We ran DFT-r2SCAN on GaAl₃Se₆ in P1 and found that its unit cell volume is 253.4 Å³, its number of atoms in the cell is 10 and its volume per atom is 25.34 Å³.